Computed values

crystal & symmetry & system & theory & remark & result \\
\hline
Sr$_3$CoN$_3$ & Cmcm & - & MACE-MPA-0 (machine-learned potential) & - & Voigt–Reuss–Hill shear modulus 31.47 GPa; E$_{VRH}$ 80.45 GPa; Poisson's ratio ν$_H$ in the Hill approximation 0.278; longitudinal wave velocity of the polycrystalline aggregate 4.601 km s⁻¹; isotropic aggregate V$_S$ 2.550 km s⁻¹; elastic-constant Debye temperature T$_D$ 323.7 K \\
Hf$_3$Zr$_3$PtLi & R3 & - & PET-OMat-S (machine-learned potential) & - & Voigt–Reuss–Hill shear modulus 13.28 GPa; E$_{VRH}$ 38.07 GPa; C$_{11}$ 114.0 GPa; C$_{12}$ 76.44 GPa; C$_{13}$ 94.64 GPa; C$_{33}$ 101.8 GPa \\
Sr$_2$In$_6$Sn & P-3m1 & - & DFT-PBEsol & - & Voigt–Reuss–Hill shear modulus 18.22 GPa; E$_{VRH}$ 47.73 GPa; C$_{11}$ 67.42 GPa; C$_{12}$ 30.11 GPa; C$_{13}$ 28.94 GPa; C$_{33}$ 66.56 GPa \\
TaW7 & P-4m2 & - & EAM (force field) & - & Voigt–Reuss–Hill shear modulus 125.2 GPa; E$_{VRH}$ 323.5 GPa; highest Γ-point phonon frequency of the simulation cell 273.6 cm^-1; mixing energy relative to Ta and W in the Pm-3n structure -16.70 meV atom⁻¹; Poisson's ratio ν$_H$ in the Hill approximation 0.292; longitudinal wave velocity of the polycrystalline aggregate 4.847 km s⁻¹ \\
TiNb$_5$Ir$_2$ & P-4m2 & - & SevenNet-l3i5 (machine-learned potential) & - & Voigt–Reuss–Hill shear modulus 37.97 GPa; E$_{VRH}$ 107.6 GPa; C$_{11}$ 276.3 GPa; C$_{12}$ 185.7 GPa; C$_{13}$ 193.3 GPa; C$_{33}$ 257.2 GPa \\
Mg$_3$Zn$_3$S$_2$Te$_3$Se & Cm & - & PET-MAD-S 1.6 (machine-learned potential) & - & Voigt–Reuss–Hill shear modulus 20.76 GPa; E$_{VRH}$ 54.53 GPa; highest Γ-point phonon frequency of the simulation cell 331.0 cm^-1; energy relative to the composition-weighted average of Mg$_3$Zn$_3$S$_2$Te$_4$ and Mg$_3$Zn$_3$S$_2$Se$_4$ in their Cm forms 16.54 meV atom⁻¹; Poisson's ratio ν$_H$ in the Hill approximation 0.313; longitudinal wave velocity of the polycrystalline aggregate 4.277 km s⁻¹ \\
C$_4$H$_{20}$B$_4$Br$_2$N$_2$O$_6$ & P-1 & at 3 GPa & r2SCAN+D3(BJ) & - & Voigt–Reuss–Hill shear modulus 10.73 GPa; E$_{VRH}$ 28.95 GPa; Poisson's ratio ν$_H$ in the Hill approximation 0.349 \\
Zr$_3$Ti$_2$Pt & Cmmm & - & EAM (force field) & doubtful: it relaxed to a cell whose proportions differ from the given one's by over 8% & Voigt–Reuss–Hill shear modulus 27.62 GPa; E$_{VRH}$ 76.99 GPa; highest Γ-point phonon frequency of the simulation cell 248.6 cm^-1; energy relative to the composition-weighted average of Ti$_5$Pt and Zr$_5$Pt in their Cmmm forms -99.05 meV atom⁻¹; Poisson's ratio ν$_H$ in the Hill approximation 0.394; longitudinal wave velocity of the polycrystalline aggregate 4.487 km s⁻¹ \\
SrPdBr6 & R-3m & - & PET-MAD-S 1.6 (machine-learned potential) & - & Voigt–Reuss–Hill shear modulus 9.73 GPa; E$_{VRH}$ 21.08 GPa; C$_{11}$ 11.70 GPa; C$_{12}$ -0.01 GPa; C$_{13}$ 6.89 GPa; C$_{33}$ 48.60 GPa \\
Ge$_2$Si$_5$C$_5$Sn$_2$ & R3m & - & MACE-MPA-0 (machine-learned potential) & - & Voigt–Reuss–Hill shear modulus 52.37 GPa; E$_{VRH}$ 135.9 GPa; C$_{11}$ 164.0 GPa; C$_{12}$ 62.58 GPa; C$_{13}$ 81.71 GPa; C$_{33}$ 255.2 GPa \\
La3CuTiS7 & P63 & - & DFT-r2SCAN & - & Voigt–Reuss–Hill shear modulus 29.46 GPa; E$_{VRH}$ 76.59 GPa; C$_{11}$ 110.0 GPa; C$_{12}$ 38.77 GPa; C$_{13}$ 49.53 GPa \\
Mg3ZnZr4Bi4 & I4mm & - & PET-OMAD-S (machine-learned potential) & - & Voigt–Reuss–Hill shear modulus 28.38 GPa; E$_{VRH}$ 72.50 GPa; highest Γ-point phonon frequency of the simulation cell 235.8 cm^-1; energy relative to the composition-weighted average of MgZrBi and ZnZrBi in their P4/nmm forms 10.26 meV atom⁻¹; Poisson's ratio ν$_H$ in the Hill approximation 0.278; longitudinal wave velocity of the polycrystalline aggregate 3.437 km s⁻¹ \\
ScIn$_2$N$_3$ & P-3m1 & - & PET-OMat-S+D3(BJ) (machine-learned potential) & - & Voigt–Reuss–Hill shear modulus 104.0 GPa; E$_{VRH}$ 261.9 GPa; C$_{11}$ 343.4 GPa; C$_{12}$ 112.3 GPa; C$_{13}$ 98.03 GPa; C$_{33}$ 331.1 GPa \\
ZnAl4As4S & R3m & - & MACE-MPA-0 (machine-learned potential) & - & Voigt–Reuss–Hill shear modulus 33.39 GPa; E$_{VRH}$ 87.62 GPa; C$_{11}$ 128.5 GPa; C$_{12}$ 54.81 GPa; C$_{13}$ 46.87 GPa; C$_{33}$ 145.2 GPa \\
PbAl$_2$ZrO$_6$ & P4/mmm & - & MACE-MPA-0 (machine-learned potential) & - & Voigt–Reuss–Hill shear modulus 111.2 GPa; E$_{VRH}$ 274.1 GPa; C$_{11}$ 297.2 GPa; C$_{12}$ 133.1 GPa; C$_{13}$ 103.2 GPa; C$_{33}$ 270.7 GPa \\
wurtzite GeC & - & - & DFT-r2SCAN & - & Voigt–Reuss–Hill shear modulus 161.7 GPa; E$_{VRH}$ 376.9 GPa; highest Γ-point phonon frequency of the simulation cell 767.2 cm^-1; mixing energy relative to Ge and C in the P63/mmc structure 294.3 meV atom⁻¹; Poisson's ratio ν$_H$ in the Hill approximation 0.165; longitudinal wave velocity of the polycrystalline aggregate 8.273 km s⁻¹ \\